DFT results

HgInAlTe₄ [I-4, no. 82] by HSE06 => net moment 0.00 μB/atom
AgScS₂ [R-3m, no. 166] by r2SCAN => electronic permittivity 7.93, lowest optical vibration 41 cm⁻¹, highest vibration at Γ, with the longitudinal shift 360 cm⁻¹, frequency of Ag in step with its own copies 52 cm⁻¹
cubic titanium monocarbide by PBEsol => density of states within about 0.2 eV of the Fermi level 0.151 states/eV per atom, mean Fermi velocity 5.609 10⁵ m/s, shear modulus (Hill average) 190.2 GPa, Young's modulus (Hill average) 461.0 GPa, elastic constant C11 556.3 GPa, elastic constant C12 121.8 GPa; vs measured: shear modulus 186 GPa (face centered cubic), Young's modulus 440 GPa, C11 500 GPa (NaCl structure), C12 113 GPa (NaCl structure)
aluminum trichloride, two-dimensional structure by r2SCAN => ionization energy 8.34 eV